Computed values

β-Ga2O3 (C2/m), Be on Ga's site next to Mg on Ga's site by HSE06 (remark: the host may rearrange around Be_Ga–Mg_Ga(+1); shallow levels aren't counted) -> most positive stable charge state 1 e